[r2SCAN+rVV10 with HSE06 band edges] AgGaSe₄Si (I-4), V_Se: spectral width of the emission at T = 300 K (h⁺ capture, initial q = -1) = 0.28 eV
[DFT-HSE06] rutile O₂Sn, N_O (remark: further charges may be stable): spectral width of the emission at T = 300 K (h⁺ capture, initial q = -1) = 0.64 eV
[r2SCAN with HSE06 band edges] CuNbS3 (Pnma), V on Nb's site: spectral width of the emission at T = 300 K (h⁺ capture, initial q = -1) = 0.24 eV
[r2SCAN with HSE06 band edges] fergusonite O₄TaY (C2/c), Yᵢ: spectral width of the emission at T = 300 K (h⁺ capture, initial q = +2) = 0.50 eV
[r2SCAN with HSE06 band edges] GeMg₂N₄Si (Pmn2₁), V_N, site 2a at 0 0.64 0.65 (remark: further charges may be stable): spectral width of the emission at T = 300 K (h⁺ capture, initial q = 0) = 0.57 eV
[r2SCAN with HSE06 band edges] Ba5V3O12F (P63/m), Cl on O's site, site 12i at 0.09 0.35 0.58 (remark: further charges may be stable): spectral width of the emission at T = 300 K (h⁺ capture, initial q = 0) = 0.68 eV
[r2SCAN with HSE06 band edges] C₃In₂N₆ (R-3c), Si_N (remark: further charges may be stable): spectral width of the emission at T = 300 K (h⁺ capture, initial q = -1) = 0.55 eV
[r2SCAN+rVV10 with HSE06 band edges] dehydroxylated pyrophyllite (Al₂O₁₁Si₄), B_Si, site 2i at 0.23 0.51 0.7 (remark: further charges may be stable): full width at half maximum of the emission band at 300 K for electron capture at charge 0 = 0.79 eV
[r2SCAN with HSE06 band edges] monoclinic O₂Zr, Ni_Zr: full width at half maximum of the emission band at 300 K for electron capture at charge -1 = 0.67 eV
[r2SCAN with HSE06 band edges] rutile TiO2 (P42/mnm), Nb on Ti's site (remark: further charges may be stable): spectral width of the emission at T = 300 K (h⁺ capture, initial q = 0) = 0.59 eV
[r2SCAN with HSE06 band edges] chalcopyrite BeGeN2, Dy substitutional on Ge (remark: further charges may be stable): full width at half maximum of the emission band at 300 K for electron capture at charge 0 = 0.54 eV
[r2SCAN with HSE06 band edges] BaCuSF (P4/nmm), S vacancy (remark: further charges may be stable): full width at half maximum of the emission band at 300 K for electron capture at charge +2 = 0.41 eV
[r2SCAN+rVV10 with HSE06 band edges] Br₆CaLiY (P-31c), Zr_Y: spectral width of the emission at T = 300 K (h⁺ capture, initial q = 0) = 0.45 eV
[r2SCAN with HSE06 band edges] GaNbO₆Sr₂ (I4/m), Fe_Nb (remark: further charges may be stable): full width at half maximum of the emission band at 300 K for electron capture at charge -1 = 0.72 eV
[r2SCAN+rVV10 with HSE06 band edges] TeZn (P6₃mc), Sb_Te, site 2b at 1/3 2/3 0.47: full width at half maximum of the emission band at 300 K for electron capture at charge 0 = 0.19 eV
[r2SCAN with HSE06 band edges] zircon-type O₄ScV, Cr_Sc: full width at half maximum of the emission band at 300 K for electron capture at charge +1 = 0.63 eV
[DFT-HSE06] O₈Sn₃Ti (Immm), Cl_O, site 8m at 0.24 0 0.19 (remark: further charges may be stable): spectral width of the emission at T = 300 K (h⁺ capture, initial q = 0) = 0.66 eV
[r2SCAN with HSE06 band edges] AlO₄V (C2/m), Oᵢ: full width at half maximum of the emission band at 300 K for electron capture at charge +1 = 0.76 eV
[r2SCAN with HSE06 band edges] N₈O₆P₆Sr₃ (P-3), C_N, site 2d at 1/3 2/3 0.58 (remark: further charges may be stable): full width at half maximum of the emission band at 300 K for electron capture at charge 0 = 0.78 eV
[r2SCAN with HSE06 band edges] I₆Li₂O₁₈Pt (P3), N_O, site 3d at 0.53 0.39 0.32: spectral width of the emission at T = 300 K (h⁺ capture, initial q = -1) = 0.56 eV
[r2SCAN with HSE06 band edges] AgBi3O2(PO4)2 (P1), interstitial H: spectral width of the emission at T = 300 K (h⁺ capture, initial q = 0) = 0.65 eV
[DFT-HSE06] B-O₅Ta₂, Fe_Ta (remark: further charges may be stable): spectral width of the emission at T = 300 K (h⁺ capture, initial q = -3) = 0.68 eV
[r2SCAN with HSE06 band edges] AlGa₃N₄ (Cm), N_Ga, site 2a at 0 0 0: spectral width of the emission at T = 300 K (h⁺ capture, initial q = 0) = 0.52 eV
[DFT-HSE06] sphalerite (SZn), Zn_S: spectral width of the emission at T = 300 K (h⁺ capture, initial q = +1) = 0.44 eV